Simulation summary

We ran r2SCAN on Mg3Rh4Sb (R-3m) and found that its Rh 4d PDOS at E_F (states/eV/Rh atom) is 0.31, its Sb 5s PDOS at E_F (states/eV/Sb atom) is 0.022 and its Sb 5p PDOS at E_F (states/eV/Sb atom) is 0.17.
When C11H16Cl2N2OPd (C2) is calculated with r2SCAN+rVV10 shifted to the HSE06 gap, the n(589 nm) at 4° from the a axis is 1.64, the refractive index at 589 nm for light polarized along b is 1.82 and the refractive index at 589 nm nearly normal to the ab plane is 1.84.
When TaFeRh2 (P4/mmm, no. 123) is calculated with r2SCAN, the DOS at E_F is 0.41 per eV per atom.
We ran r2SCAN+rVV10 on P6422 TaSi2(10-10) on P63mc BeO(11-20) and found that its minimum atom–atom distance between film and substrate is 2.18 Å and its dipole potential step across the interface is 0.21 eV.
When Zn2SnSe4 (P-42m, no. 111) is calculated with r2SCAN with spin–orbit coupling, the energy separation between the VBM and the split-off band is 0.36 eV, the VB spin splitting is 0.00 meV, the linear spin-splitting coefficient for holes is 0.15 eV Å and the conduction-band spin splitting is 0.00 meV.
We ran HSE06 on PbInS2Br (P21/m, no. 11) and found that its calculated electronic band gap is 2.28 eV.
We ran r2SCAN with spin–orbit coupling on n-type conduction in LuCuO2 (R-3m, no. 166) and found that its (S²σ/τ)_max at room temperature subject to abs(S) ≥ 100 μV/K is 3.7 ×10¹⁰ W/(m K² s).
We ran r2SCAN+U shifted to the HSE06 gap on NaBiCoF6 (P-31c, no. 163) and found that its static refractive index n(0) is 1.61, its high-frequency relative permittivity is 2.58, its index of refraction n for 589 nm light is 1.63, its long-wavelength refractive-index anisotropy is 0.004, its birefringence Δn at 589 nm is 0.003 and its V-number is 40.